Simulation summary

compound  space group  functional  maximum phonon frequency (r2SCAN) [cm-1]  vib. entropy (298 K, r2SCAN) [J/(mol K)]  r2SCAN imaginary soft-mode frequency (most negative value, 0 if none) [cm-1]  one-dimensional root-mean-square displacement of tellurium at 0 K from r2SCAN [angstrom]  mean vibration frequency of tellurium atoms with the r²SCAN meta-GGA [cm-1]  Te-sublattice mean force constant at the r2SCAN level [N/m]
tetragonal TmScRh2Te2 (thulium scandium rhodium telluride)  #122  r2SCAN+rVV10, harmonic  246  213.0  0  0.0327  139  157